Calculated properties

r²SCAN + spin-orbit coupling predicts that NiPd$_8$Pt$_2$ (C2/m) has a local orbital moment on Ni with [−0.30 0 1] as the spin quantisation axis of 0.080 μ_B, a local orbital moment on Pt with [−0.30 0 1] as the spin quantisation axis of 0.145 μ_B and a Pt orbital moment for magnetization along the b axis of 0.138 μ_B.

r²SCAN + spin-orbit coupling predicts that VTe$_4$ (P4/mcc) has a m$_{orb}$(V) for M ∥ c of 0.001 μ_B and a m$_{orb}$(Te) for M ∥ c of -0.002 μ_B.

r²SCAN + spin-orbit coupling gives Co$_{12}$Ni$_{17}$ (I-43m) an orbital moment of Co for a-axis magnetisation of 0.062 μ_B.

r²SCAN + spin-orbit coupling predicts that CaRuIrGa$_2$ (P4/nmm) has a m$_{orb}$(Ir) for M ∥ c of 0.004 μ_B and an orbital moment of Ir for a-axis magnetisation of 0.004 μ_B.

r²SCAN + spin-orbit coupling gives HfFeIrSn (F-43m) a m$_{orb}$(Ir) for M ∥ c of 0.032 μ_B.

r²SCAN + spin-orbit coupling predicts that Mn$_2$FeRu (I4/mmm) has an orbital moment of Fe for a-axis magnetisation of 0.057 μ_B.

r²SCAN + spin-orbit coupling gives CsCeCrO$_4$ (Imma) a m$_{orb}$(Ce) for M ∥ c of -0.039 μ_B, a m$_{orb}$(Cr) for M ∥ c of -0.028 μ_B, a Ce orbital moment for magnetization along the b axis of -0.067 μ_B and a Cr orbital moment for magnetization along the b axis of -0.034 μ_B.

r²SCAN + spin-orbit coupling gives MnAg4Au4 (I4/mmm) a m$_{orb}$(Ag) for M ∥ c of 0.002 μ_B, a m$_{orb}$(Au) for M ∥ c of 0.009 μ_B, an Ag orbital magnetic moment (spin quantization axis along [110]) of 0.002 μ_B and an Au orbital magnetic moment (spin quantization axis along [110]) of 0.008 μ_B.

r²SCAN + spin-orbit coupling predicts that Fe$_2$NiPt (I-4m2) has a m$_{orb}$(Ni) for M ∥ c of 0.052 μ_B and a m$_{orb}$(Pt) for M ∥ c of 0.091 μ_B.

r²SCAN + spin-orbit coupling predicts that Nb$_2$Fe$_3$Zn (P6$_3$/mmc) has a m$_{orb}$(Nb) for M ∥ c of -0.009 μ_B and an orbital moment of Nb for a-axis magnetisation of -0.007 μ_B.

r²SCAN + spin-orbit coupling predicts that FeNiZn (I4mm) has a m$_{orb}$(Ni) for M ∥ c of 0.029 μ_B.

r²SCAN + spin-orbit coupling predicts that Y3Co4B4C3 (I4/mmm) has a m$_{orb}$(Co) for M ∥ c of 0.038 μ_B and an orbital moment of Co for a-axis magnetisation of 0.062 μ_B.

r²SCAN + spin-orbit coupling predicts that La$_{12}$Co$_6$Ge (Im-3) has a Co orbital moment for magnetization along the b axis of 0.038 μ_B, an orbital moment of La for a-axis magnetisation of -0.003 μ_B and an orbital moment of Co for a-axis magnetisation of 0.042 μ_B.

r²SCAN + spin-orbit coupling gives Sr3MnHf2O9 (P-3m1) an orbital moment of Mn for a-axis magnetisation of -0.023 μ_B.

r²SCAN + spin-orbit coupling predicts that TaCoRhPd (Pmmm) has a Ta orbital moment for magnetization along the b axis of -0.007 μ_B, a Co orbital moment for magnetization along the b axis of 0.083 μ_B and a m$_{orb}$(Co) for M ∥ c of 0.055 μ_B.

r²SCAN + spin-orbit coupling predicts that NiPd5Cu2 (Pbam) has an orbital moment of Ni for a-axis magnetisation of 0.068 μ_B and a Ni orbital moment for magnetization along the b axis of 0.073 μ_B.

r²SCAN + spin-orbit coupling gives Mn$_2$PdS$_4$ (Fd-3m) an orbital moment of Mn for a-axis magnetisation of -0.002 μ_B and an orbital moment of Pd for a-axis magnetisation of 0.062 μ_B.

r²SCAN + spin-orbit coupling gives Fe$_8$Co (I4/mmm) a m$_{orb}$(Co) for M ∥ c of 0.064 μ_B and an orbital moment of Co for a-axis magnetisation of 0.063 μ_B.

r²SCAN + spin-orbit coupling gives MoCoZn$_2$ (P4mm) a m$_{orb}$(Co) for M ∥ c of 0.062 μ_B and an orbital moment of Co for a-axis magnetisation of 0.061 μ_B.

r²SCAN + spin-orbit coupling predicts that TiNiRhSn (I-4m2) has a m$_{orb}$(Ni) for M ∥ c of 0.045 μ_B and an orbital moment of Ni for a-axis magnetisation of 0.028 μ_B.

r²SCAN + spin-orbit coupling gives Sc2Co (I4/mcm) a m$_{orb}$(Co) for M ∥ c of 0.036 μ_B.

r²SCAN + spin-orbit coupling gives NiV2S4 (C2/m) a Ni orbital moment for magnetization along the b axis of 0.068 μ_B and a V orbital moment for magnetization along the b axis of -0.016 μ_B.

r²SCAN + spin-orbit coupling gives LaCr$_2$C$_2$ (Fddd) a Cr orbital moment for magnetization along the b axis of -0.017 μ_B and a m$_{orb}$(Cr) for M ∥ c of -0.024 μ_B.

r²SCAN + spin-orbit coupling gives MnSe5 (P2/m) a Mn orbital moment for magnetization along the b axis of 0.030 μ_B.

r²SCAN + spin-orbit coupling gives CrMnRhZn (F-43m) an orbital moment of Cr for a-axis magnetisation of -0.006 μ_B, an orbital moment of Mn for a-axis magnetisation of 0.010 μ_B and an orbital moment of Rh for a-axis magnetisation of 0.004 μ_B.

r²SCAN + spin-orbit coupling gives VPt$_9$Al$_2$ (P4/mmm) a m$_{orb}$(V) for M ∥ c of 0.051 μ_B and an orbital moment of V for a-axis magnetisation of 0.042 μ_B.

r²SCAN + spin-orbit coupling gives RbCdVCl$_6$ (C2) a V orbital moment for magnetization along the b axis of -0.035 μ_B.

r²SCAN + spin-orbit coupling predicts that Ti6TaFe5 (Immm) has a m$_{orb}$(Ta) for M ∥ c of -0.042 μ_B and an orbital moment of Ta for a-axis magnetisation of -0.037 μ_B.

r²SCAN + spin-orbit coupling gives V$_4$SbSe$_8$ (I-4m2) a m$_{orb}$(V) for M ∥ c of -0.020 μ_B and an orbital moment of V for a-axis magnetisation of -0.020 μ_B.

r²SCAN + spin-orbit coupling gives Co$_{11}$Ni$_4$ (P4$_2$/mnm) an orbital moment of Ni for a-axis magnetisation of 0.035 μ_B.

r²SCAN + spin-orbit coupling gives Ti$_2$V$_2$Ni (I4/mmm) a m$_{orb}$(V) for M ∥ c of -0.008 μ_B and a V orbital magnetic moment (spin quantization axis along [1 −1 0]) of -0.008 μ_B.

r²SCAN + spin-orbit coupling gives Ba2CrTaO6 (Fm-3m) a m$_{orb}$(Cr) for M ∥ c of -0.035 μ_B and an orbital moment of Cr for a-axis magnetisation of -0.035 μ_B.